{"compound": "LuAuO2", "space_group": "P63/mmc", "method": "N12", "incompressibility [GPa]": 131}
{"compound": "HgVO3", "space_group": "P-1", "method": "r2SCAN+rVV10", "incompressibility [GPa]": 52}
{"compound": "Ti6W3Co2Ni", "space_group": "Cmmm", "method": "GGA-PBEsol", "incompressibility [GPa]": 194}
{"compound": "Er2ZnS4", "space_group": "Pnma", "method": "r²SCAN", "incompressibility [GPa]": 74}
{"compound": "Co2Ga3", "space_group": "I4/mmm", "method": "r²SCAN", "incompressibility [GPa]": 126}
{"compound": "moganite-type AlPO4", "method": "r²SCAN", "incompressibility [GPa]": 23, "lab value": "AlPO4 (berlinite, P3121): bulk modulus = 36 GPa (single crystal, isothermal, K' assumed 4, diamond anvil cell XRD)"}
{"compound": "Sc3CoRuNi", "space_group": "I4/mmm", "method": "SevenNet-l3i5 (machine-learned potential)", "incompressibility [GPa]": 122}
{"compound": "CoPt2O6", "space_group": "P-31m", "method": "r2SCAN+U", "incompressibility [GPa]": 162}
{"compound": "AgAu5Zn6", "space_group": "Immm", "method": "r²SCAN", "incompressibility [GPa]": 128}
{"compound": "SrY2Pd3", "space_group": "P4/mmm", "method": "r²SCAN", "incompressibility [GPa]": 70}
{"compound": "K8Sb2Se", "space_group": "P3m1", "method": "r²SCAN", "incompressibility [GPa]": 14}
{"compound": "ThCo2Sn2", "space_group": "P4/nmm", "method": "r²SCAN", "incompressibility [GPa]": 104}
{"compound": "Be2CdZn2S5", "space_group": "R3m", "method": "SevenNet-l3i5 (machine-learned potential)", "incompressibility [GPa]": 74}
{"compound": "Co3PtNi3", "space_group": "P63/m", "method": "EAM (force field)", "incompressibility [GPa]": 192}
{"compound": "Sc2Ni2Zn", "space_group": "C2/c", "method": "r²SCAN", "incompressibility [GPa]": 111}
{"compound": "Pd3Ga2S2", "space_group": "R-3m", "method": "r²SCAN", "incompressibility [GPa]": 85}